First-principles data

Compound & Space group & System & Functional & Remark & Result & observed \\
\hline
L12 MgAg₃ & - & - & TPSS & doubtful & DOS within ~0.2 eV of EF 0.281 states/eV per atom; mean Fermi velocity ⟨vF⟩ 12.79 10⁵ m/s & - \\
MnFeTe₂ & - & atomically thin sheet, +2% uniaxial strain in its plane, at right angles to a shortest lattice vector & PBEsol & - & DOS within ~0.2 eV of EF 0.603 states/eV per atom; spin polarisation in the vicinity of the Fermi level 50.16 %; maximum atom-resolved spin moment 2.088 μB; E_strain 0.209 meV/atom; uniaxial stress (tension positive) 0.097 N/m & - \\
trigonal Ag₃Sn & P3̄m1 & - & PBE & - & DOS within ~0.2 eV of EF 0.293 states/eV per atom; mean Fermi velocity ⟨vF⟩ 11.17 10⁵ m/s & - \\
monoclinic HfTiMo₂C₄ & C2/m & - & r2SCAN & - & DOS within ~0.2 eV of EF 0.318 states/eV per atom & - \\
trigonal TiCuAl & P3m1 & on the lattice of NiCuAl & PBEsol & - & DOS within ~0.2 eV of EF 0.521 states/eV per atom; mean Fermi velocity ⟨vF⟩ 2.461 10⁵ m/s & - \\
orthorhombic HAuO₂ & Pnnm & at 10 GPa & revPBE+D3(BJ) & - & DOS within ~0.2 eV of EF 0.389 states/eV per atom & - \\
trigonal CuInO₂ (copper indium oxide) & P3m1 & -2.25% biaxial strain in the (0001) plane, other dimensions held & PBEsol+U & - & DOS within ~0.2 eV of EF 0.369 states/eV per atom; mean Fermi velocity ⟨vF⟩ 1.941 10⁵ m/s & - \\
TiSe₂ (titanium diselenide) & - & atomically thin sheet, two layers, parallel, Se over Se & LDA & - & DOS within ~0.2 eV of EF 0.295 states/eV per atom & - \\
L10 NiFe & P4/mmm & - & PBEsol & - & DOS within ~0.2 eV of EF 0.633 states/eV per atom; mean Fermi velocity ⟨vF⟩ 4.644 10⁵ m/s; spin polarisation in the vicinity of the Fermi level -29.57 %; maximum atom-resolved spin moment 2.536 μB & Fe0.5Ni0.5 (alloy, Fm-3m): ordered moment = 2.6 μB (for Fe, neutron diffraction and magnetometry) \\
NbVC & P3m1 & - & PBE & - & DOS within ~0.2 eV of EF 0.603 states/eV per atom; mean Fermi velocity ⟨vF⟩ 2.340 10⁵ m/s & - \\
B2 YMg & Pm-3m & - & PBEsol & - & DOS within ~0.2 eV of EF 1.270 states/eV per atom; mean Fermi velocity ⟨vF⟩ 2.931 10⁵ m/s; GH 21.71 GPa; polycrystalline Young's modulus (Hill) 55.83 GPa; elastic tensor component C11 54.45 GPa; elastic tensor component C12 37.88 GPa & shear modulus = 26.8 GPa (Voigt average from measured stiffnesses), C11 = 53.3 GPa, C12 = 36.4 GPa \\
cubic Pd₃Fe & Pm3̄m & on the lattice of Ni3Fe & PBE & - & DOS within ~0.2 eV of EF 0.910 states/eV per atom; mean Fermi velocity ⟨vF⟩ 3.067 10⁵ m/s; spin polarisation in the vicinity of the Fermi level -51.15 %; GH 172.8 GPa; polycrystalline Young's modulus (Hill) 472.5 GPa; elastic tensor component C11 710.9 GPa & - \\
tetragonal MoCu & P4/nmm & - & LAK & - & DOS within ~0.2 eV of EF 0.507 states/eV per atom; mean Fermi velocity ⟨vF⟩ 4.625 10⁵ m/s & - \\
rock-salt lanthanum antimonide & Fm3̄m & -3% biaxial strain in the (001) plane, other dimensions held & PBEsol & - & DOS within ~0.2 eV of EF 0.175 states/eV per atom; mean Fermi velocity ⟨vF⟩ 4.903 10⁵ m/s; Drude ħω_p (rms average over x, y and z) 1.835 eV; ωp (basal plane) 1.854 eV; Drude plasma frequency for light polarized along c 1.796 eV; direction-averaged ρλ 78.07 10⁻¹⁶ Ω m² & - \\
β-lanthanum & - & - & r2SCAN & - & DOS within ~0.2 eV of EF 1.819 states/eV per atom; mean Fermi velocity ⟨vF⟩ 4.340 10⁵ m/s; Drude ħω_p (rms average over x, y and z) 5.501 eV; direction-averaged ρλ 7.870 10⁻¹⁶ Ω m² & - \\
InTe & Fm-3m & - & PBE & - & DOS within ~0.2 eV of EF 0.456 states/eV per atom; mean Fermi velocity ⟨vF⟩ 10.12 10⁵ m/s & - \\
hexagonal LiAg & P6̄m2 & - & PBE & - & DOS within ~0.2 eV of EF 0.320 states/eV per atom; mean Fermi velocity ⟨vF⟩ 9.932 10⁵ m/s; Drude ħω_p (rms average over x, y and z) 7.380 eV; ωp (basal plane) 7.663 eV; Drude plasma frequency for light polarized along c 6.779 eV; direction-averaged ρλ 9.665 10⁻¹⁶ Ω m² & - \\
Pt2STe & - & sheet & PBE+D3(BJ) & - & DOS within ~0.2 eV of EF 0.570 states/eV per atom & - \\
CsCl-type RuTa & - & - & r2SCAN & - & DOS within ~0.2 eV of EF 1.506 states/eV per atom; mean Fermi velocity ⟨vF⟩ 3.454 10⁵ m/s & - \\
Cu3Au-type HfRh₃ & - & - & LDA & - & DOS within ~0.2 eV of EF 0.892 states/eV per atom; mean Fermi velocity ⟨vF⟩ 4.334 10⁵ m/s & - \\
Ag (silver) & - & -1.5% biaxial strain in the (001) plane & WC & - & DOS within ~0.2 eV of EF 0.262 states/eV per atom; mean Fermi velocity ⟨vF⟩ 14.16 10⁵ m/s; Drude ħω_p (rms average over x, y and z) 9.237 eV; ωp (basal plane) 9.234 eV; Drude plasma frequency for light polarized along c 9.243 eV; direction-averaged ρλ 8.336 10⁻¹⁶ Ω m² & unstrained Ag (Fm-3m): plasma energy = 9.1 eV (Drude model parameter), plasma energy = 9 eV (approximate, Drude plasma energy), plasma energy = 9.1 eV (Drude, interband term separate) \\
hcp yttrium & P6₃/mmc & - & LDA & - & DOS within ~0.2 eV of EF 1.974 states/eV per atom; mean Fermi velocity ⟨vF⟩ 2.782 10⁵ m/s & - \\
PbTl₂GeTe₂ & - & atomically thin sheet, two layers, parallel, Te over Tl & PBE+D3(BJ) & - & DOS within ~0.2 eV of EF 0.110 states/eV per atom; interlayer binding energy Eb of the two sheets 0.364 J/m² & - \\
cubic LiRhAl₂ & Fm3̄m & on the lattice of LiRhGa2 & PBEsol & - & DOS within ~0.2 eV of EF 0.367 states/eV per atom; mean Fermi velocity ⟨vF⟩ 8.113 10⁵ m/s & - \\
γ-titanium aluminide & - & at 6 GPa & PBEsol & - & DOS within ~0.2 eV of EF 0.892 states/eV per atom; mean Fermi velocity ⟨vF⟩ 3.735 10⁵ m/s; GH 76.49 GPa; polycrystalline Young's modulus (Hill) 194.7 GPa; elastic tensor component C11 236.4 GPa; elastic tensor component C12 79.16 GPa & TiAl (γ, P4/mmm) at ambient pressure: shear modulus = 75.7 GPa (298 K), Young's modulus = 175 GPa \\
tetragonal lanthanum dicarbide & I4/mmm & at 4 GPa & PBEsol & - & DOS within ~0.2 eV of EF 0.317 states/eV per atom; mean Fermi velocity ⟨vF⟩ 7.605 10⁵ m/s; Drude ħω_p (rms average over x, y and z) 5.920 eV; ωp (basal plane) 5.539 eV; Drude plasma frequency for light polarized along c 6.617 eV; direction-averaged ρλ 11.92 10⁻¹⁶ Ω m² & - \\
orthorhombic Ni₂InSb & Immm & - & PBE & - & DOS within ~0.2 eV of EF 0.555 states/eV per atom; mean Fermi velocity ⟨vF⟩ 4.817 10⁵ m/s & - \\
rhombohedral HfTiC & R3m & - & PBEsol & - & DOS within ~0.2 eV of EF 0.573 states/eV per atom; mean Fermi velocity ⟨vF⟩ 3.268 10⁵ m/s & - \\
211 MAX phase Nb₂AlC & - & at 6 GPa & PBE & - & DOS within ~0.2 eV of EF 0.386 states/eV per atom & - \\
B1 lanthanum monoselenide & - & - & PBEsol & - & DOS within ~0.2 eV of EF 0.594 states/eV per atom; mean Fermi velocity ⟨vF⟩ 6.880 10⁵ m/s; GH 34.67 GPa; polycrystalline Young's modulus (Hill) 90.63 GPa; elastic tensor component C11 196.2 GPa; elastic tensor component C12 19.19 GPa & - \\
hexagonal Sc₂Ge & P6₃/mmc & - & r2SCAN & - & DOS within ~0.2 eV of EF 1.257 states/eV per atom; GH 34.74 GPa; polycrystalline Young's modulus (Hill) 91.83 GPa; elastic tensor component C11 130.9 GPa; elastic tensor component C12 99.29 GPa; elastic tensor component C13 40.69 GPa & - \\
NaCl-type tin arsenide & - & - & AM05 & - & DOS within ~0.2 eV of EF 0.312 states/eV per atom; mean Fermi velocity ⟨vF⟩ 15.08 10⁵ m/s & - \\